DFT results

Q: What does PET-OMAD-S (machine-learned potential) give for KCu₃S₂ (#166)?
A: The formation energy is -0.33 eV per atom.

Q: What does r2SCAN+rVV10 give for In₂AlNSb₂ (#156)?
A: The formation energy is -0.03 eV per atom.